Computed values

r²SCAN+U predicts that CoB2O4 (C2/c) has a Co-site V_zz of 10.1 ×10²¹ V/m², an EFG asymmetry parameter η at the Co site of 0.36, a Co quadrupolar coupling magnitude of 103 MHz, a highest Co NQR frequency of 21.7 MHz, a B-site V_zz of -0.59 ×10²¹ V/m² and an EFG asymmetry parameter η at the B site of 0.72.

r2SCAN predicts that Sc4GeSeS2 (P2/m) has a Ge-site V_zz of 0.82 ×10²¹ V/m², an EFG asymmetry parameter η at the Ge site of 0.33, a Ge quadrupolar coupling magnitude of 3.90 MHz, a highest Ge NQR frequency of 0.644 MHz, a Se-site V_zz of 2.01 ×10²¹ V/m² and an EFG asymmetry parameter η at the Se site of 0.48.

r²SCAN+U predicts that CrMn₃MgO₈ (Cm, #8) has a Mg-site V_zz of -0.30 ×10²¹ V/m², an EFG asymmetry parameter η at the Mg site of 0.04, a Mg quadrupolar coupling magnitude of 1.45 MHz, a highest Mg NQR frequency of 0.435 MHz, a Cr-site V_zz of -2.26 ×10²¹ V/m² and an EFG asymmetry parameter η at the Cr site of 0.63.

r²SCAN+rVV10 gives VAgK₂Se₄ (Fddd, #70) a V-site V_zz of 1.64 ×10²¹ V/m², an EFG asymmetry parameter η at the V site of 0.78, a V quadrupolar coupling magnitude of 2.06 MHz, a highest V NQR frequency of 0.413 MHz, a Se-site V_zz of -9.17 ×10²¹ V/m² and an EFG asymmetry parameter η at the Se site of 0.85.